DFT results

Calculations on monoclinic RbCuZrTe3 in P2_1/m, #11 with r2SCAN+rVV10 yield a main component Vzz of the EFG tensor at Rb of -2.63 ×10²¹ V/m², a η of the EFG at Rb of 0.47, an absolute value of the nuclear quadrupole coupling constant of rubidium of 8.49 MHz, a position of the highest-frequency peak in the rubidium NQR spectrum of 4.39 MHz, a main component Vzz of the EFG tensor at Cu of 1.90 ×10²¹ V/m² and a η of the EFG at Cu of 0.03.